We ran AMSET without the carriers' screening of phonons (r2SCAN's bands fitted to HSE06's, with spin-orbit coupling) on ZnInAsSe in Pmn21 (temperature: 600, bands: hse06, carriers: holes, doping: 19) and found that its Seebeck coefficient calculated with AMSET at 600 K and a hole concentration of 10¹⁹ cm⁻³ is 352 μV K⁻¹, its AMSET power factor S²σ at optimal hole doping at 600 K is 12.5 μW/(cm K²), its AMSET best-axis power factor S²σ at optimal hole doping at 600 K is 28.8 μW/(cm K²), its best-to-worst-axis S²σ ratio at 600 K from AMSET, at the hole concentration that maximises the best-axis S²σ is 23.0 and its figure of merit zT at 600 K and optimal hole doping, using an assumed value of κl is 0.59.
We ran AMSET without the carriers' screening of phonons (r2SCAN's bands fitted to HSE06's, with spin-orbit coupling) on MgHg3As16 in P1 (temperature: 600, bands: hse06, carriers: holes, doping: 19) and found that its Seebeck coefficient calculated with AMSET at 600 K and a hole concentration of 10¹⁹ cm⁻³ is 456 μV K⁻¹, its AMSET power factor S²σ at optimal hole doping at 600 K is 9.8 μW/(cm K²), its AMSET best-axis power factor S²σ at optimal hole doping at 600 K is 16.5 μW/(cm K²), its best-to-worst-axis S²σ ratio at 600 K from AMSET, at the hole concentration that maximises the best-axis S²σ is 5.7 and its figure of merit zT at 600 K and optimal hole doping, using an assumed value of κl is 0.43.